DFT results

Within r²SCAN+U, CoCu2K3F9 (P4/mmm, #123) is found to have a potassium 3p occupation number per atom of 6.0, a mean energy of the filled potassium 3p states measured from the valence band edge of -11.73 eV, a copper 3d occupation number per atom of 9.1, a mean energy of the filled copper 3d states measured from the valence band edge of -3.84 eV, a cobalt 3d occupation number per atom of 7.1 and a mean energy of the filled cobalt 3d states measured from the valence band edge of -2.60 eV. Within DFT (r2SCAN), PbAgAsO4 (P-1, #2) is found to have a silver 4d occupation number per atom of 9.8, a mean energy of the filled silver 4d states measured from the valence band edge of -2.36 eV, a lead 6s occupation number per atom of 1.8, a mean energy of the filled lead 6s states measured from the valence band edge of -5.82 eV, a lead 6p occupation number per atom of 1.0 and a mean energy of the filled lead 6p states measured from the valence band edge of -3.74 eV. BiHf2Sc2Sb (I4mm, #107) was studied in DFT (r2SCAN), where its bismuth 6p occupation number per atom equals 3.8, its mean energy of the filled bismuth 6p states measured from the Fermi level equals -3.44 eV, its antimony 5s occupation number per atom equals 1.5, its mean energy of the filled antimony 5s states measured from the Fermi level equals -10.27 eV, its antimony 5p occupation number per atom equals 3.8 and its mean energy of the filled antimony 5p states measured from the Fermi level equals -3.56 eV. SmCa3Sb3 (Cc, #9) was studied in r²SCAN+rVV10, where its samarium 5d occupation number per atom equals 2.1, its antimony 5s occupation number per atom equals 1.7, its mean energy of the filled antimony 5s states measured from the valence band edge equals -8.88 eV, its antimony 5p occupation number per atom equals 4.6 and its mean energy of the filled antimony 5p states measured from the valence band edge equals -2.01 eV. AcYCs2S4 (P2/m, #10) was studied in r²SCAN+rVV10, where its cesium 5p occupation number per atom equals 5.9, its mean energy of the filled cesium 5p states measured from the valence band edge equals -7.75 eV, its yttrium 4d occupation number per atom equals 1.6, its actinium 6d occupation number per atom equals 1.8, its actinium 5f occupation number per atom equals 0.5 and its mean energy of the filled actinium 5f states measured from the valence band edge equals -2.15 eV. Within DFT (r2SCAN), Mo2MgCaO8 (I-4m2, #119) is found to have a molybdenum 4d occupation number per atom of 3.4, a mean energy of the filled molybdenum 4d states measured from the valence band edge of -3.54 eV, an oxygen 2p occupation number per atom of 4.9 and a mean energy of the filled oxygen 2p states measured from the valence band edge of -1.78 eV. Within DFT (r2SCAN), Al3Cu2PdZrHf2 (Amm2, #38) is found to have a hafnium 5d occupation number per atom of 3.0, a mean energy of the filled hafnium 5d states measured from the Fermi level of -2.10 eV, a zirconium 4d occupation number per atom of 3.1, a mean energy of the filled zirconium 4d states measured from the Fermi level of -1.92 eV, a palladium 4d occupation number per atom of 9.2 and a mean energy of the filled palladium 4d states measured from the Fermi level of -4.36 eV. Within r²SCAN+rVV10, C6H8FeN10O2S2 (C2/c) is found to have an iron 3d occupation number per atom of 6.0, a mean energy of the filled iron 3d states measured from the Fermi level of -4.21 eV, a carbon 2p occupation number per atom of 2.1, a mean energy of the filled carbon 2p states measured from the Fermi level of -6.45 eV, an oxygen 2p occupation number per atom of 5.1 and a mean energy of the filled oxygen 2p states measured from the Fermi level of -6.51 eV. Zn2Ni9La (P4/mbm, #127) was studied in DFT (r2SCAN), where its lanthanum 5d occupation number per atom equals 2.7, its mean energy of the filled lanthanum 5d states measured from the Fermi level equals -2.93 eV, its lanthanum 4f occupation number per atom equals 0.2, its mean energy of the filled lanthanum 4f states measured from the Fermi level equals -1.95 eV, its nickel 3d occupation number per atom equals 8.9 and its mean energy of the filled nickel 3d states measured from the Fermi level equals -2.18 eV. Within r²SCAN+U, SnV2P4O14 (P1, #1) is found to have a phosphorus 3p occupation number per atom of 1.1, a mean energy of the filled phosphorus 3p states measured from the valence band edge of -7.16 eV, an oxygen 2p occupation number per atom of 5.0 and a mean energy of the filled oxygen 2p states measured from the valence band edge of -4.80 eV. La5ZnSi3 (P-62m) was studied in DFT (r2SCAN), where its lanthanum 5d occupation number per atom equals 2.2, its mean energy of the filled lanthanum 5d states measured from the Fermi level equals -1.84 eV, its lanthanum 4f occupation number per atom equals 0.2, its mean energy of the filled lanthanum 4f states measured from the Fermi level equals -1.22 eV, its zinc 3d occupation number per atom equals 9.9 and its mean energy of the filled zinc 3d states measured from the Fermi level equals -7.61 eV. Within r²SCAN+rVV10, Y3LaTe6 (P21/m, #11) is found to have a tellurium 5p occupation number per atom of 4.6 and a mean energy of the filled tellurium 5p states measured from the valence band edge of -2.37 eV. Within r²SCAN+rVV10, C4H10O2SSn (Pnma, #62) is found to have a tin 5s occupation number per atom of 1.1, a mean energy of the filled tin 5s states measured from the valence band edge of -6.57 eV, a tin 5p occupation number per atom of 1.5, a mean energy of the filled tin 5p states measured from the valence band edge of -3.84 eV, a hydrogen 1s occupation number per atom of 0.7 and a mean energy of the filled hydrogen 1s states measured from the valence band edge of -5.49 eV. NaIn2PaTe4 (P2/m) was studied in r²SCAN+rVV10, where its indium 5s occupation number per atom equals 1.7, its mean energy of the filled indium 5s states measured from the Fermi level equals -3.85 eV, its indium 5p occupation number per atom equals 1.3, its protactinium 6d occupation number per atom equals 2.8, its protactinium 5f occupation number per atom equals 1.8 and its mean energy of the filled protactinium 5f states measured from the Fermi level equals -1.03 eV. Within DFT (r2SCAN), Al4AgPd3Sr2 (P-4m2, #115) is found to have a palladium 4d occupation number per atom of 9.4, a mean energy of the filled palladium 4d states measured from the Fermi level of -3.53 eV, a silver 4d occupation number per atom of 9.8, a mean energy of the filled silver 4d states measured from the Fermi level of -5.74 eV, an aluminum 3p occupation number per atom of 2.3 and a mean energy of the filled aluminum 3p states measured from the Fermi level of -2.58 eV. PaSr2Tl3S6 (C2/m, #12) was studied in r²SCAN+rVV10, where its thallium 6s occupation number per atom equals 1.9, its mean energy of the filled thallium 6s states measured from the valence band edge equals -3.92 eV, its thallium 6p occupation number per atom equals 0.9, its protactinium 6d occupation number per atom equals 2.8, its protactinium 5f occupation number per atom equals 1.7 and its mean energy of the filled protactinium 5f states measured from the valence band edge equals -1.21 eV.